monoclinic Cr3FeCo8 in Cm, #8; MACE-MPA-0 (machine-learned potential); unit-cell volume (24 atoms) 258.4 Å³; volume per atom 10.77 Å³
monoclinic ZrMoO5 in C2/c, #15; r2SCAN meta-GGA; unit cell volume (Z = 4) 461.7 Å³
tetragonal IrCuAl2 in P4/mmm, #123; DFT (PBEsol); volume of the unit cell (4 atoms) 52.58 Å³
orthorhombic InGaAl4P6 in C222, #21; DFT (PBEsol); conventional cell volume 507.2 Å³; number of formula units Z 2; volume per atom 21.13 Å³